Computed values

[rev-vdW-DF2] HfTiN₂ (space group Pmmn, no. 59): volume of the unit cell = 84.87 Å³, number of formula units Z = 2, volume per atom = 10.61 Å³